DFT results

MoTaW4 [Cmmm]
functional: r²SCAN
remark: without LO-TO splitting
highest zone-center phonon frequency: 247 cm-1

K3NaFeCl6 [C2/c]
functional: r2SCAN+U+rVV10
remark: without LO-TO splitting
highest zone-center phonon frequency: 245 cm-1

L21 MnFe2Ga [Fm-3m]
functional: LDA
remark: not the ground state; without LO-TO splitting
highest zone-center phonon frequency: 294 cm-1

LiCa2NS [P4/mmm]
functional: GGA-PBEsol
remark: without LO-TO splitting
highest zone-center phonon frequency: 662 cm-1

Ga2SbS4 [I4/m], +2.4% biaxial strain in the (001) plane
functional: HSE
remark: without LO-TO splitting
highest zone-center phonon frequency: 395 cm-1

hafnium trisulphide (HfS3) [P21/m], +4.5% uniaxial strain along [010], other dimensions held
functional: HSE06+D3
remark: without LO-TO splitting
highest zone-center phonon frequency: 556 cm-1
experimental value: unstrained HfS3 (P21/m): highest zone-centre phonon 524 cm⁻¹ (298 K, Ag mode, Raman)

ScCu2O4 [I41/a]
functional: GGA-PBEsol
remark: without LO-TO splitting
highest zone-center phonon frequency: 653 cm-1

HfFe4Zn2Ge [P4/mmm]
functional: MACE-MPA-0 (machine-learned potential)
remark: without LO-TO splitting
highest zone-center phonon frequency: 254 cm-1

LuMoO4Br [P-1], +1.6% uniaxial strain along [001], other dimensions held
functional: r²SCAN
remark: without LO-TO splitting
highest zone-center phonon frequency: 953 cm-1

SrAl2As2 [R-3m]
functional: r2SCAN+rVV10
remark: without LO-TO splitting
highest zone-center phonon frequency: 430 cm-1

Sr3Cu2Sc2O5S2 [I4/mmm]
functional: r²SCAN
remark: without LO-TO splitting
highest zone-center phonon frequency: 745 cm-1

LiSb3O4F2 [Amm2]
functional: GGA-PBEsol
remark: without LO-TO splitting
highest zone-center phonon frequency: 648 cm-1

In3AlP3Sb [Pmm2]
functional: r²SCAN
remark: without LO-TO splitting
highest zone-center phonon frequency: 391 cm-1

ordered In0.6Ga0.4P [R3m]
functional: PET-OMat-S (machine-learned potential)
remark: without LO-TO splitting
highest zone-center phonon frequency: 358 cm-1

HfNbV2C4 [P2/m]
functional: GGA-PBEsol
remark: without LO-TO splitting
highest zone-center phonon frequency: 716 cm-1

MoAl2Cu [Pmmm]
functional: HSE
remark: without LO-TO splitting
highest zone-center phonon frequency: 329 cm-1

ordered Mg2Sn0.5Ge0.5 [R-3m]
functional: r²SCAN
remark: without LO-TO splitting
highest zone-center phonon frequency: 275 cm-1

berlinite (aluminium orthophosphate)
functional: r²SCAN
remark: without LO-TO splitting
highest zone-center phonon frequency: 1229 cm-1

Cr3N2 [R-3m], -1.6% uniaxial strain along [1-100]
functional: r²SCAN
remark: without LO-TO splitting
highest zone-center phonon frequency: 638 cm-1

WRe3S6Te2 [P3m1]
functional: rVV10
remark: without LO-TO splitting
highest zone-center phonon frequency: 382 cm-1

RaLuAcTiO6 [F-43m]
functional: PBE0
remark: without LO-TO splitting
highest zone-center phonon frequency: 786 cm-1

Ba2CuO3 [Immm]
functional: r2SCAN+rVV10
remark: without LO-TO splitting
highest zone-center phonon frequency: 459 cm-1

RhGeO4 [Cmmm], +2% uniaxial strain along [010]
functional: LDA
remark: without LO-TO splitting
highest zone-center phonon frequency: 779 cm-1

lithium sodalite (Li4Al3Si3O12Cl)
functional: r²SCAN
remark: without LO-TO splitting
highest zone-center phonon frequency: 1041 cm-1